Simulation summary

ZrNbGe [P4/nmm] by PBEsol => volume of the unit cell (6 atoms) 109.1 Å³
SnHf₂SiO₈ [Immm] by PBEsol => volume of the unit cell 267.5 Å³, number of formula units Z 2
BaSr2Sn3O9 [P4/mmm] by SevenNet-l3i5 (machine-learned potential) => volume of the unit cell (15 atoms) 212.4 Å³, volume per atom 14.16 Å³
CaScO₂ [R-3m] by r2SCAN => volume of the unit cell (hexagonal axes) 145.6 Å³, number of atoms in the cell 12
Rh₂TiSn [I4/mmm] by vdW-DF2 => volume of the unit cell 136.6 Å³, number of formula units Z 2, volume per atom 17.08 Å³
B2 NiGa [Pm-3m] by MACE-MPA-0 (machine-learned potential) => volume of the unit cell 24.84 Å³, number of atoms in the cell 2, volume per atom 12.42 Å³
Sr2BiSbO2S3 [Cm] by HSE06 => volume of the unit cell 403.8 Å³, number of atoms in the cell 18, volume per atom 22.43 Å³
InB3N4 [Cm] by PBEsol => volume of the unit cell 137.4 Å³, number of atoms in the cell 16
Zr5Au3 [P4/mmm] by PBEsol => volume of the unit cell 161.2 Å³, number of formula units Z 1
AlGa₅P₆ [Cm] by PBE => volume of the unit cell (Z = 2) 500.1 Å³
La₂W₄SiGe₃C₂ [I4mm] by r2SCAN => volume of the unit cell 403.8 Å³, number of atoms in the cell 24
ErHg2In [Fm-3m] by LDA => volume of the unit cell 347.8 Å³, number of formula units Z 4